DFT results

Q: What does r²SCAN+rVV10 give for Tl6PaCl12 in R-3?
A: The bandgap calculated with spin–orbit coupling (SOC) is 0.00 eV.

Q: What does r2SCAN give for HfU2K3S6 in #12?
A: The bandgap calculated with spin–orbit coupling (SOC) is 0.00 eV.